formula; space group; functional; result
AgGaGeSe4; I-4; vdW-DF-C09; conventional cell volume (14 atoms) 349.8 Å³
alpha-tin monosulfide; -; optB88-vdW; "volume of the conventional unit cell 213.4 Å³; number of formula units Z 4; volume per atom 26.68 Å³"